Simulation summary

| formula | symmetry | method | result |
|---|---|---|---|
| La₃Y₂Ag₃ | Immm, No. 71 | r2SCAN | energy above the hull (EAH) 46 meV/atom; atomisation energy per atom 3.76 eV per atom; DOS at the Fermi level 1.01 per eV per atom; Sommerfeld constant without mass enhancement 19.04 mJ/(mol K²); density 6.57 g/cm³ |
| Ru₄Ir₅Zn | P4/mmm, No. 123 | r2SCAN | energy above the hull (EAH) 25 meV/atom; atomisation energy per atom 6.29 eV per atom; DOS at the Fermi level 0.80 per eV per atom; Sommerfeld constant without mass enhancement 18.9 mJ/(mol K²); density 17.13 g/cm³; DFT+SOC formation energy -0.069 eV per atom |
| Ba₄IrAg₂ | C2/m, No. 12 | r2SCAN | energy above the hull (EAH) 43 meV/atom; atomisation energy per atom 3.22 eV per atom; DOS at the Fermi level 0.49 per eV per atom; Sommerfeld constant without mass enhancement 8.19 mJ/(mol K²); density 5.84 g/cm³; DFT+SOC formation energy -0.201 eV per atom |
| HfRuIrGa | F4̄3m, No. 216 | r2SCAN | energy above the hull (EAH) 0.0 meV/atom; atomisation energy per atom 6.51 eV per atom; DOS at the Fermi level 0.05 per eV per atom; Sommerfeld constant without mass enhancement 0.44 mJ/(mol K²); density 14.71 g/cm³; DFT+SOC formation energy -0.848 eV per atom |
| Ca₂Pt₂In₃Ge | Cm, No. 8 | r2SCAN | energy above the hull (EAH) 22 meV/atom; atomisation energy per atom 4.12 eV per atom; DOS at the Fermi level 0.34 per eV per atom; Sommerfeld constant without mass enhancement 6.32 mJ/(mol K²); density 8.52 g/cm³; DFT+SOC formation energy -0.783 eV per atom |
| Cs₄KMg₃Br₁₂ | Im3̄m, No. 229 | r2SCAN+rVV10 | energy above the hull (EAH) 69 meV/atom; atomisation energy per atom 3.14 eV per atom; DOS at the Fermi level 0.67 per eV per atom; Sommerfeld constant without mass enhancement 31.6 mJ/(mol K²); density 3.98 g/cm³ |
| ZrFeZn4 | F-43m | r2SCAN | energy above the hull (EAH) 114 meV/atom; atomisation energy per atom 2.83 eV per atom; DOS at the Fermi level 0.38 per eV per atom; Sommerfeld constant without mass enhancement 5.40 mJ/(mol K²); density 7.68 g/cm³ |
| TaPtCuZn | F4̄3m, No. 216 | r2SCAN | energy above the hull (EAH) 64 meV/atom; atomisation energy per atom 5.09 eV per atom; DOS at the Fermi level 0.27 per eV per atom; Sommerfeld constant without mass enhancement 2.56 mJ/(mol K²); density 14.31 g/cm³; DFT+SOC formation energy -0.344 eV per atom |
| Ag₅Zn₄In | P4/mmm, No. 123 | r2SCAN | energy above the hull (EAH) 31 meV/atom; atomisation energy per atom 2.29 eV per atom; DOS at the Fermi level 0.23 per eV per atom; Sommerfeld constant without mass enhancement 5.4 mJ/(mol K²); density 9.26 g/cm³ |
| ordered La₂AgGa₀.₅Al₀.₅ | R3̄m, No. 166 | r2SCAN | energy above the hull (EAH) 39 meV/atom; atomisation energy per atom 3.87 eV per atom; DOS at the Fermi level 0.89 per eV per atom; Sommerfeld constant without mass enhancement 8.36 mJ/(mol K²); density 6.46 g/cm³ |
| ScHfRu₂ | P4/mmm, No. 123 | r2SCAN | energy above the hull (EAH) 0.0 meV/atom; atomisation energy per atom 6.51 eV per atom; DOS at the Fermi level 0.41 per eV per atom; Sommerfeld constant without mass enhancement 3.84 mJ/(mol K²); density 10.67 g/cm³; DFT+SOC formation energy -0.766 eV per atom |
| ScNi₂In₂ | P4/nmm, No. 129 | r2SCAN | energy above the hull (EAH) 239 meV/atom; atomisation energy per atom 3.81 eV per atom; DOS at the Fermi level 0.56 per eV per atom; Sommerfeld constant without mass enhancement 6.65 mJ/(mol K²); density 7.19 g/cm³ |